Computed values

Formula  Symmetry  Method  Result
monoclinic TlV4Se6S2  Cm  r2SCAN  volume of the unit cell (Z = 2) 645.1 Å³
orthorhombic LiZr2Ni3Bi3  Imm2  r2SCAN+rVV10  volume of the unit cell (Z = 2) 351.0 Å³; volume per atom 19.50 Å³